DFT results

Calculations on BaSrMg2Si2 (space group P4mm) (absolute temperature 600 K) with r2SCAN meta-GGA yield a cutoff frequency for 50% of the phonon heat transport of 49 cm-1 and a cutoff frequency for 90% of the phonon heat transport of 160 cm-1.
With DFT (PBEsol), we obtain for Mn2Pd4SiGe (space group Amm2) (ferromagnetic configuration) an atomic volume of 14.5 Å3/atom.